{"compound": "Rh2VTe2", "space_group": "Pnma", "method": "r2SCAN+rVV10", "unit cell volume (40 atoms) [Å³]": 807.2}
{"compound": "Zn4GeSe5", "space_group": "I4, #79", "method": "DFT (LDA)", "unit cell volume [Å³]": 389.9, "number of formula units Z": 2}
{"compound": "Ca3Pt2Au", "space_group": "P4/mmm, #123", "method": "DFT-r2SCAN", "unit cell volume (Z = 1) [Å³]": 130.5}
{"compound": "Sr4Zn2SiSb3", "space_group": "Cm, #8", "method": "DFT-PBEsol", "unit cell volume (20 atoms) [Å³]": 594.6, "volume per atom [Å³]": 29.73}
{"compound": "NbWS4", "space_group": "P2/m", "method": "rev-vdW-DF2", "unit cell volume (Z = 1) [Å³]": 111.7, "volume per atom [Å³]": 18.62}
{"compound": "K3Cu2NpCl9", "space_group": "C2/m, #12", "method": "r2SCAN+rVV10", "unit cell volume [Å³]": 777.6, "number of atoms in the cell": 30}
{"compound": "Ti3NbSi8", "space_group": "C222, #21", "method": "DFT (LDA)", "unit cell volume [Å³]": 328.7, "number of atoms in the cell": 24}
{"compound": "NaLiS", "space_group": "F-43m, #216", "method": "LAK", "unit cell volume [Å³]": 232.8, "number of formula units Z": 4, "volume per atom [Å³]": 19.40}
{"compound": "C36 ScFe2", "space_group": "P63/mmc, #194", "method": "DFT-r2SCAN", "unit cell volume (24 atoms) [Å³]": 349.2}
{"compound": "ZnIrF6", "space_group": "R-3", "method": "DFT-PBEsol", "unit cell volume (hexagonal axes, Z = 3) [Å³]": 298.0, "volume per atom [Å³]": 12.42}
{"compound": "MgZn2O3", "space_group": "Cm, #8", "method": "rigid-ion Morse (force field)", "unit cell volume (Z = 4) [Å³]": 282.5, "volume per atom [Å³]": 11.77}
{"compound": "ScNi4Zn", "space_group": "F-43m", "method": "N12", "unit cell volume [Å³]": 296.6, "number of atoms in the cell": 24}
{"compound": "hexagonal delafossite YCuO2", "method": "r2SCANh", "unit cell volume (Z = 2) [Å³]": 121.9, "volume per atom [Å³]": 15.24}
{"compound": "Ca3Mg4Si4", "space_group": "Immm, #71", "method": "DFT (LDA)", "unit cell volume [Å³]": 455.6, "number of formula units Z": 2}
{"compound": "Ba(SH)(SeH)", "space_group": "P-1, #2", "method": "r2SCAN+rVV10", "unit cell volume [Å³]": 238.5, "number of atoms in the cell": 10}
{"compound": "InGaTe2", "space_group": "R3m", "method": "r2SCAN+rVV10", "unit cell volume (hexagonal axes) [Å³]": 1568, "number of formula units Z": 9}
{"compound": "WSnMo2S8", "space_group": "P-6m2, #187", "method": "HSE06+D3(BJ)", "unit cell volume [Å³]": 212.7, "number of formula units Z": 1}
{"compound": "Li2SnI6", "space_group": "R-3, #148", "method": "vdW-DF3-opt2", "unit cell volume (hexagonal axes) [Å³]": 913.1, "number of atoms in the cell": 27}
{"compound": "Rb3LaTm2S6", "space_group": "C2/m, #12", "method": "r2SCAN+rVV10", "unit cell volume (Z = 2) [Å³]": 659.5}
{"compound": "Ba2ZnO3", "space_group": "Immm, #71", "method": "MS-PBEl", "unit cell volume [Å³]": 216.0, "number of atoms in the cell": 12}
{"compound": "C3H8MgN2O6", "space_group": "P212121, #19", "method": "r2SCAN+rVV10", "unit cell volume [Å³]": 788.8, "number of formula units Z": 4}
{"compound": "PbGe2Si3C6", "space_group": "P31m, #157", "method": "MACE-MPA-0 (machine-learned potential)", "unit cell volume [Å³]": 151.0, "number of formula units Z": 1}
{"compound": "AuSn", "space_group": "I4/mmm, #139", "method": "DFT-r2SCAN", "unit cell volume (16 atoms) [Å³]": 375.7}
{"compound": "wurtzite GaP", "space_group": "P63mc, #186", "method": "r2SCAN+D4", "unit cell volume [Å³]": 80.04, "number of formula units Z": 2}